When tetragonal Sr2MnAu3Sb4 (P-4m2) is calculated with r2SCAN+rVV10, the formation enthalpy is -0.58 eV/atom. When monoclinic NaPr2IrO6(001) (P2_1/c) (top layer 0.5 O (out of 2 O), then PrO, PrO, 2 O, NaIr, 2 O, PrO, PrO, 2 O and NaIr, from the bulk band edges) is calculated with hybrid DFT (HSE06) (remark: 4f levels left out), the surface ionization potential is 5.58 eV. When triclinic C20H25NO5 (P1) is calculated with r2SCAN+rVV10, the elastic tensor component C11 is 20.0 GPa, the elastic tensor component C12 is 8.3 GPa, the elastic tensor component C13 is 8.8 GPa, the elastic tensor component C22 is 20.4 GPa, the elastic tensor component C23 is 8.9 GPa and the elastic tensor component C33 is 21.0 GPa. We ran HSE06 with spin–orbit coupling on conduction electrons in monoclinic LuBiO4 (C2/c) and found that its S (900 K, doping 1e+18 cm⁻³) is -500 μV K⁻¹, its S (900 K, doping 1e+19 cm⁻³) is -304 μV K⁻¹ and its S (900 K, doping 1e+20 cm⁻³) is -131 μV K⁻¹. When a Sn-for-In substitution in orthorhombic In2GeS4 (Pnma) (site 4c at 0.07 0.25 0.1, in the growth that favours it most) is calculated with r2SCAN with HSE06 band edges, the E_f(q = +1, E_F = E_VBM) is -0.27 eV and the E_f(q = -1, E_F = E_VBM) is 1.72 eV. When monoclinic C12H10N2NiO4 (C2/c) is calculated with r2SCAN+rVV10, the formation energy relative to the convex hull is 190 meV/atom, the cohesive energy (E_coh) is 5.20 eV/atom and the theoretical density is 1.60 g/cm3. When CdReO4Br (C2/m) is calculated with DFT (r2SCAN), the bromine 4p occupation number per atom is 5.6 and the occupied Br 4p band centre relative to the VBM is -1.04 eV. We ran r2SCAN with HSE06 band edges on a Cl-for-O substitution in triclinic NaPr(SeO4)2 (P-1) (site 2i at 0.27 0.8 0.98, in equilibrium with the phases into which the crystal would decompose) (remark: further charges may be stable) and found that its ΔH_f (E_F = E_VBM + E_g/2) is 2.37 eV. When NaCuBrI (P3m1) is calculated with RPA@r2SCAN, the formation enthalpy is -1.09 eV/atom. We ran DFT (r2SCAN) on monoclinic sodium nickel oxide (+0.75% biaxial strain in the (001) plane) and found that its total magnetic moment per atom is 0.25 μ_B/atom. When hexagonal ScZrVFe3 (P6_3mc) is calculated with DFT (r2SCAN), the elastic shear modulus is 62 GPa and the E-modulus is 156 GPa. When 1L tungsten diselenide on a zirconium(0001) electrode is calculated with r2SCAN+rVV10, the unrelaxed work of adhesion is 1.98 J m-2, the interface distance d is 2.04 Å, the contact work function is 4.32 eV and the ΔE_vac on adding the sheet is -0.285 eV.